Calculated properties

compound  symmetry  theory  largest Pockels coefficient [pm/V]  largest n3r [pm/V]  largest n3r over the permittivity along the field [pm/V]
orthorhombic CdMg2Se5Zn2  No. 44  r2SCAN and r2SCAN+rVV10  2.51  32.1  3.83